With r2SCAN, we obtain for the thallium hafnium telluride TlHfTe2 (P-3m1) a cell volume of 122.9 Å³ and a number of atoms in the cell of 4.
Calculations on MgCd4S4Te (Imm2) with PET-OMAD-S (machine-learned potential) yield a unit cell volume of 519.2 Å³ and a number of formula units Z of 2.
Calculations on the manganese zinc bromide MnZnBr4 (P2/m) with rev-vdW-DF2 yield a unit-cell volume (6 atoms) of 154.9 Å³.
With PBEsol, we obtain for intermetallic Fe2PtNi (Pmm2) a unit-cell volume (12 atoms) of 145.7 Å³ and a volume per atom of 12.14 Å³.
With r2SCAN, we obtain for the cesium indium telluride CsInTe2 (I-4m2) a cell volume (Z = 2) of 326.4 Å³.
With PBEsol, we obtain for Ag3PS4 (Pmn21) a unit-cell volume (16 atoms) of 329.7 Å³.
Calculations on Cd2Li2NAs (R3m) with PBEsol yield a unit cell volume (hexagonal axes) of 292.5 Å³, a number of formula units Z of 3 and a volume per atom of 16.25 Å³.
With PET-OMAD-S (machine-learned potential), we obtain for Ag2MgGeS4 (I-42m) a volume of the conventional unit cell (16 atoms) of 348.7 Å³ and a volume per atom of 21.79 Å³.
Calculations on the beryllium cobalt silicide BeCo2Si (Fm-3m) with MACE-MPA-0 (machine-learned potential) yield a unit cell volume (Z = 4) of 153.2 Å³.
Calculations on the cerium silicide CeSi (Pnma) with PET-OMat-S (machine-learned potential) yield a unit cell volume of 186.2 Å³ and a number of atoms in the cell of 8.
Calculations on the lanthanum scandium aluminum oxide La2ScAlO6 (P4/mmm) with LDA yield a volume of the unit cell of 116.2 Å³ and a number of atoms in the cell of 10.
Calculations on the scandium zirconium nitride Sc2ZrN2 (R-3m) with r2SCAN yield a unit cell volume (hexagonal axes) of 217.0 Å³ and a number of atoms in the cell of 15.
Calculations on intermetallic LaYNiGa2 (Cmcm) with r2SCAN yield a unit cell volume (20 atoms) of 431.6 Å³.
With r2SCAN, we obtain for Ag2SiSn (P4/mmm) a unit cell volume of 76.59 Å³ and a number of formula units Z of 1.
Calculations on the scandium gold gallium silicide Sc3AuGa3Si2 (P-62m) with LAK yield a cell volume V of 160.2 Å³, a number of atoms in the cell of 9 and a volume per atom of 17.80 Å³.
Calculations on SiP (C2/m) with rev-vdW-DF2 yield a unit cell volume of 485.4 Å³ and a number of atoms in the cell of 24.
Calculations on Sr4SnTe5 (I4/mmm) with SG4 yield a volume of the unit cell of 702.0 Å³, a number of formula units Z of 2 and a volume per atom of 35.10 Å³.
With MACE-MPA-0 (machine-learned potential), we obtain for the tin germanide SnGe2 (C2/m) a volume of the unit cell (12 atoms) of 324.3 Å³ and a volume per atom of 27.02 Å³.
Calculations on intermetallic Pt2AgCu3 (P4/mmm) with PBEsol yield a volume of the conventional unit cell of 80.88 Å³, a number of atoms in the cell of 6 and a volume per atom of 13.48 Å³.
Calculations on the silver manganese chloride AgMnCl3 (R-3) with r2SCAN+U yield a unit cell volume (hexagonal axes, Z = 6) of 685.5 Å³.
With MACE-MPA-0+D3(BJ) (machine-learned potential), we obtain for Ga4SeS3 (Cm) a unit cell volume of 365.6 Å³, a number of formula units Z of 2 and a volume per atom of 22.85 Å³.
Calculations on GaAl3CoRuSc3 (P-6) with r2SCAN yield a conventional cell volume of 149.8 Å³, a number of atoms in the cell of 9 and a volume per atom of 16.64 Å³.
With r2SCAN+SOC, we obtain for RbAg2YCl6 (R-3) a conventional cell volume (hexagonal axes, Z = 3) of 948.9 Å³.
With PET-MAD-S 1.6 (machine-learned potential), we obtain for the indium gallium aluminum antimonide InGa2AlSb4 (Amm2) a unit cell volume of 488.9 Å³, a number of formula units Z of 2 and a volume per atom of 30.55 Å³.
Calculations on the strontium aluminum hafnium oxide SrAl2HfO6 (R32) with PBEsol yield a unit cell volume (hexagonal axes) of 304.7 Å³ and a number of formula units Z of 3.
Calculations on intermetallic ZnAu2Sn (Pm) with SevenNet-l3i5 (machine-learned potential) (remark: doubtful: it relaxed to a cell whose proportions differ from the given one's by over 8%) yield a unit-cell volume of 82.90 Å³ and a number of formula units Z of 1.
Calculations on the rubidium potassium thallium iodide RbK3Tl2I6 (C2) with r2SCAN yield a unit cell volume of 1088 Å³ and a number of formula units Z of 2.
With r2SCAN, we obtain for MgVO2 (Fd-3m) a cell volume (Z = 16) of 612.5 Å³.
Calculations on intermetallic Ti5Zn2 (C2/m) with r2SCAN yield a conventional cell volume (14 atoms) of 224.9 Å³.
With BLYP, we obtain for zinc-blende SiGe (F-43m) a volume of the unit cell of 184.3 Å³ and a number of formula units Z of 4.
Calculations on the sodium lanthanum hafnium oxide NaLaHf2O6 (I-42m) with SevenNet-l3i5+D3(BJ) (machine-learned potential) yield a volume of the conventional unit cell (20 atoms) of 265.3 Å³.
With PBEsol, we obtain for the magnesium mercury tin arsenide MgHgSn2As4 (I-4) a unit cell volume of 444.9 Å³, a number of formula units Z of 2 and a volume per atom of 27.81 Å³.